DFT results

crystal  space group  theory  result
W3MnIr4  I4/mmm  r2SCAN  nearest-neighbour bond length d(Mn–Ir) 2.71 Å; nearest-neighbour bond length d(W–Ir) 2.71 Å
Na3La2ScTe6  C2/m  r²SCAN+rVV10  nearest-neighbour bond length d(Sc–Te) 2.98 Å; nearest-neighbour bond length d(Na–Te) 3.17 Å; nearest-neighbour bond length d(La–Te) 3.20 Å
La2CoGa4Sn2  I4/mmm  r2SCAN  nearest-neighbour bond length d(Co–Ga) 2.50 Å; nearest-neighbour bond length d(Co–Sn) 2.59 Å; nearest-neighbour bond length d(La–Ga) 3.25 Å
LaIr  Cmcm  r2SCAN  nearest-neighbour spacing d(Ir–Ir) 2.79 Å; nearest-neighbour bond length d(La–Ir) 2.99 Å
Cr5Rh6Cu  Immm  r2SCAN  nearest-neighbour bond length d(Rh–Cu) 2.62 Å; nearest-neighbour bond length d(Cr–Rh) 2.63 Å
ZrMoC2  R-3m  r2SCAN  nearest-neighbour bond length d(Mo–C) 2.21 Å; nearest-neighbour bond length d(Zr–C) 2.30 Å
ZrCl4  Pca21  r²SCAN+rVV10  nearest-neighbour bond length d(Zr–Cl) 2.32 Å
RbYZnSe3  Cmcm  r²SCAN+rVV10  nearest-neighbour bond length d(Zn–Se) 2.42 Å; nearest-neighbour bond length d(Y–Se) 2.86 Å; nearest-neighbour bond length d(Rb–Se) 3.44 Å
Ta5Mn  C2/m  r2SCAN  nearest-neighbour bond length d(Ta–Mn) 2.70 Å; nearest-neighbour spacing d(Ta–Ta) 2.78 Å
MgInGaSe4  I-4  r²SCAN+rVV10  nearest-neighbour bond length d(Ga–Se) 2.41 Å; nearest-neighbour bond length d(Mg–Se) 2.57 Å; nearest-neighbour bond length d(In–Se) 2.59 Å
Tl8HgO4  C2/m  r²SCAN+rVV10  nearest-neighbour bond length d(Tl–O) 2.48 Å; nearest-neighbour bond length d(Tl–Hg) 3.24 Å
arsenopyrite-type FeAsSe  -  r2SCAN  nearest-neighbour bond length d(Fe–Se) 2.30 Å; nearest-neighbour bond length d(Fe–As) 2.39 Å